Hf2Re3Co (R-3m) was studied in r2SCAN meta-GGA, where its D_calc equals 16.53 g/cm^3, its cohesive energy equals 7.06 eV per atom and its DOS at EF equals 0.692 per eV per atom.

Within HSE06 hybrid DFT, RbTa(BO₃)₂ (R3̄) is found to have a theoretical E_gap of 4.58 eV.

Within GW (G0W0@r²SCAN), RbPrSe₂ (R3̄m) (remark: 4f levels left out) is found to have a theoretical E_gap of 3.46 eV.

Within r2SCAN meta-GGA, TlAs (R3̄m) is found to have a formation energy of 0.03 eV per atom.